With DFT-r2SCAN, we obtain for Ag2Au4Zn5 (C2/m) an interband part of Im ε(ω) at a photon energy of 3 eV of 5.0 and an interband part of Im ε(ω) at a photon energy of 5 eV of 4.1. With DFT-r2SCAN, we obtain for PtAu2Sn2Sb2 (C2/m) an interband part of Im ε(ω) at a photon energy of 3 eV of 12 and an interband part of Im ε(ω) at a photon energy of 5 eV of 5.1. Calculations on Co2Hf8Mn (C2/m) with DFT-r2SCAN yield an interband part of Im ε(ω) at a photon energy of 3 eV of 20 and an interband part of Im ε(ω) at a photon energy of 5 eV of 9.5. With DFT-r2SCAN, we obtain for Ca5Mg3 (Cmmm) an interband part of Im ε(ω) at a photon energy of 3 eV of 3.8 and an interband part of Im ε(ω) at a photon energy of 5 eV of 3.1. With r2SCAN+rVV10, we obtain for La6P2SiTe3 (C2/m) an interband part of Im ε(ω) at a photon energy of 0.5 eV of 1.7, an interband part of Im ε(ω) at a photon energy of 0.75 eV of 1.6, an interband part of Im ε(ω) at a photon energy of 1 eV of 3.9, an interband part of Im ε(ω) at a photon energy of 1.25 eV of 5.3, an interband part of Im ε(ω) at a photon energy of 1.5 eV of 5.5 and an interband part of Im ε(ω) at a photon energy of 2 eV of 3.7. Calculations on Cs2YCd3F12 (R-3m) with DFT-r2SCAN yield an interband part of Im ε(ω) at a photon energy of 0.5 eV of 6.8, an interband part of Im ε(ω) at a photon energy of 0.75 eV of 0.11, an interband part of Im ε(ω) at a photon energy of 1 eV of 0.13, an interband part of Im ε(ω) at a photon energy of 1.25 eV of 0.48, an interband part of Im ε(ω) at a photon energy of 1.5 eV of 0.55 and an interband part of Im ε(ω) at a photon energy of 2 eV of 0.53. With DFT-r2SCAN, we obtain for CuGaIrMg (F-43m) an interband part of Im ε(ω) at a photon energy of 3 eV of 8.7 and an interband part of Im ε(ω) at a photon energy of 5 eV of 6.4. Calculations on Ca3Cd2Tl (Cmmm) with DFT-r2SCAN yield an interband part of Im ε(ω) at a photon energy of 0.5 eV of 42, an interband part of Im ε(ω) at a photon energy of 0.75 eV of 15, an interband part of Im ε(ω) at a photon energy of 1 eV of 9.0, an interband part of Im ε(ω) at a photon energy of 1.25 eV of 7.1, an interband part of Im ε(ω) at a photon energy of 1.5 eV of 8.3 and an interband part of Im ε(ω) at a photon energy of 2 eV of 9.1. With DFT-r2SCAN, we obtain for Ba2Pd3AuSn4 (P-4m2) an interband part of Im ε(ω) at a photon energy of 3 eV of 5.2 and an interband part of Im ε(ω) at a photon energy of 5 eV of 6.4. Calculations on Y6Ge2SbS3 (C2/m) with DFT-r2SCAN yield an interband part of Im ε(ω) at a photon energy of 0.5 eV of 1.4, an interband part of Im ε(ω) at a photon energy of 0.75 eV of 2.5, an interband part of Im ε(ω) at a photon energy of 1 eV of 6.3, an interband part of Im ε(ω) at a photon energy of 1.25 eV of 8.7, an interband part of Im ε(ω) at a photon energy of 1.5 eV of 9.6 and an interband part of Im ε(ω) at a photon energy of 2 eV of 9.3. Calculations on Al3AuY2Zn4 (P-4m2) with DFT-r2SCAN yield an interband part of Im ε(ω) at a photon energy of 3 eV of 17 and an interband part of Im ε(ω) at a photon energy of 5 eV of 7.3. With DFT-r2SCAN, we obtain for ordered Sr0.5Ca0.5Sn3 (R-3m) an interband part of Im ε(ω) at a photon energy of 0.5 eV of 82, an interband part of Im ε(ω) at a photon energy of 0.75 eV of 68, an interband part of Im ε(ω) at a photon energy of 1 eV of 69, an interband part of Im ε(ω) at a photon energy of 1.25 eV of 59, an interband part of Im ε(ω) at a photon energy of 1.5 eV of 46 and an interband part of Im ε(ω) at a photon energy of 2 eV of 28. Calculations on GaIn4Mg3 (C2/m) with DFT-r2SCAN yield an interband part of Im ε(ω) at a photon energy of 0.5 eV of 115, an interband part of Im ε(ω) at a photon energy of 0.75 eV of 98, an interband part of Im ε(ω) at a photon energy of 1 eV of 72, an interband part of Im ε(ω) at a photon energy of 1.25 eV of 48, an interband part of Im ε(ω) at a photon energy of 1.5 eV of 30 and an interband part of Im ε(ω) at a photon energy of 2 eV of 21. Calculations on Mg4AgSn (C2/c) with DFT-r2SCAN yield an interband part of Im ε(ω) at a photon energy of 3 eV of 8.7 and an interband part of Im ε(ω) at a photon energy of 5 eV of 1.7. With DFT-r2SCAN, we obtain for CrPtZn2 (Fm-3m) an interband part of Im ε(ω) at a photon energy of 3 eV of 15 and an interband part of Im ε(ω) at a photon energy of 5 eV of 6.2. Calculations on MnPdPt2 (P4/mmm) with DFT-r2SCAN yield an interband part of Im ε(ω) at a photon energy of 3 eV of 16 and an interband part of Im ε(ω) at a photon energy of 5 eV of 5.0.